At the r2SCAN level, monoclinic Sr2Au2Sn (space group C2/c, no. 15) shows a hyperbolic bandwidth of 0.00 eV and an average interband dielectric loss factor ε″ over the 800–2500 nm band of 43.
According to r2SCAN, monoclinic CuAlP4 (space group P21/c, no. 14) has a density of 3.13 g/cm³, a decomposition energy (negative if stable) of 63 meV atom⁻¹ and an atomization energy per atom of 3.80 eV atom⁻¹.
At the r2SCAN level, orthorhombic Ru7IrO16 (space group Immm, no. 71) shows a linear thermal expansion coefficient α_a at 300 K of 6.5 ppm/K, a coefficient of linear thermal expansion (CLTE) parallel to b at 300 K of 6.6 ppm/K and a linear thermal expansion coefficient along the c axis at 300 K of -0.4 ppm/K.
According to LDA, Zr2HfNbSe8 (space group C2/m) has a D(E) averaged from about 0.4 eV below to about 0.4 eV above E_F of 0.365 states/eV per atom.
At the r2SCAN+rVV10 with HSE06 band edges level, the cubic CdS(110)/K3Sb(0001) heterojunction shows a valence band offset of CdS with respect to K3Sb of -2.08 eV and a conduction band offset of CdS with respect to K3Sb of -0.84 eV.
At the EAM (force field) level, tetragonal NiAg2 (space group I4/mmm, no. 139) shows a polycrystalline shear modulus in the Voigt-Reuss-Hill approximation of 38.75 GPa, a VRH-averaged elastic modulus E of 104.5 GPa, an elastic stiffness c11 of 176.9 GPa, an elastic stiffness c12 of 65.07 GPa, an elastic stiffness c13 of 101.2 GPa and an elastic stiffness c33 of 141.7 GPa.
At the r2SCAN level, La2Ir4CuP3 (space group P-4m2) shows a V_zz(La) of 2.45 ×10²¹ V/m², an absolute value of the nuclear quadrupole coupling constant of lanthanum of 12.2 MHz, a highest NQR transition frequency for La of 2.59 MHz, a V_zz(Cu) of -0.49 ×10²¹ V/m² and a Cu-site field-gradient asymmetry parameter of 0.00.
According to r2SCAN, orthorhombic Ag4Au2Bi (space group Cmcm, no. 63) has a net magnetic moment μ of 0.00 Bohr magnetons per atom.